Calculated properties

Compound, Space group, Method, Result
BP, R-3m, r2SCAN, mean phonon frequency (B) 672 cm-1; mean phonon frequency (P) 410 cm-1
MgZr3N4, I4/mmm, r2SCAN, mean phonon frequency (Mg) 298 cm-1; mean phonon frequency (Zr) 204 cm-1; mean phonon frequency (N) 484 cm-1
Li14P2O3N6, P-3, r2SCAN, mean phonon frequency (Li) 447 cm-1; mean phonon frequency (P) 553 cm-1; mean phonon frequency (O) 396 cm-1; mean phonon frequency (N) 567 cm-1
Gd2Ti4O11, C2/c, r2SCAN, mean phonon frequency (Gd) 123 cm-1; mean phonon frequency (Ti) 325 cm-1; mean phonon frequency (O) 436 cm-1
rhombohedral Sr2FeRhO6, R-3, r2SCAN+U, mean phonon frequency 301 cm-1; Debye temperature of the mean phonon frequency 578 K; widest phonon gap 81 cm-1; zero point energy 56.1 meV/atom; isochoric specific heat at 298 K 0.475 J/(g K)
cubic TiMnPtAl, F-43m, r2SCAN, mean phonon frequency (Ti) 270 cm-1; mean phonon frequency (Mn) 236 cm-1; mean phonon frequency (Pt) 134 cm-1; mean phonon frequency (Al) 313 cm-1
Y-124 (Ba2YCu4O8), -, r2SCAN, mean phonon frequency (Ba) 106 cm-1; mean phonon frequency (Y) 167 cm-1; mean phonon frequency (Cu) 226 cm-1; mean phonon frequency (O) 367 cm-1
Ba6Mg23, Fm-3m, r2SCAN, mean phonon frequency (Ba) 69 cm-1; mean phonon frequency (Mg) 165 cm-1
beta-WB, -, r2SCAN, mean phonon frequency (W) 156 cm-1; mean phonon frequency (B) 574 cm-1
rhombohedral NaInO2, R-3m, r2SCAN, mean phonon frequency (Na) 205 cm-1; mean phonon frequency (In) 176 cm-1; mean phonon frequency (O) 397 cm-1
SrCaF2, R-3m, r2SCAN, mean phonon frequency 184 cm-1; Debye temperature of the mean phonon frequency 353 K; widest phonon gap 0 cm-1; zero point energy 34.2 meV/atom; isochoric specific heat at 298 K 0.559 J/(g K)
orthorhombic BaAu2P4, Fddd, r2SCAN, mean phonon frequency (Ba) 64 cm-1; mean phonon frequency (Au) 84 cm-1; mean phonon frequency (P) 296 cm-1
Rb2Al2Sb3, C2/m, r2SCAN+rVV10, mean phonon frequency (Rb) 73 cm-1; mean phonon frequency (Al) 234 cm-1; mean phonon frequency (Sb) 99 cm-1
InCrF6, R-3, r2SCAN+U, mean phonon frequency (In) 182 cm-1; mean phonon frequency (Cr) 343 cm-1; mean phonon frequency (F) 313 cm-1
orthorhombic YTeO3(NO3), Cmce, r2SCAN+rVV10, mean phonon frequency (Y) 185 cm-1; mean phonon frequency (N) 930 cm-1; mean phonon frequency (Te) 199 cm-1; mean phonon frequency (O) 454 cm-1
orthorhombic Bi2Se3, Pnma, r2SCAN+rVV10, mean phonon frequency (Bi) 72 cm-1; mean phonon frequency (Se) 126 cm-1
rhombohedral LiYSeS, R3m, r2SCAN, mean phonon frequency (Li) 185 cm-1; mean phonon frequency (Y) 147 cm-1; mean phonon frequency (Se) 137 cm-1; mean phonon frequency (S) 217 cm-1
Sc2GeO5, C2/c, r2SCAN, mean phonon frequency (Sc) 291 cm-1; mean phonon frequency (Ge) 299 cm-1; mean phonon frequency (O) 459 cm-1
cubic Nb3Sb2Te5, I-43m, r2SCAN, mean phonon frequency (Nb) 202 cm-1; mean phonon frequency (Sb) 136 cm-1; mean phonon frequency (Te) 130 cm-1
monoclinic RbAuH4, C2/c, r2SCAN, mean phonon frequency (Rb) 66 cm-1; mean phonon frequency (Au) 63 cm-1; mean phonon frequency (H) 1085 cm-1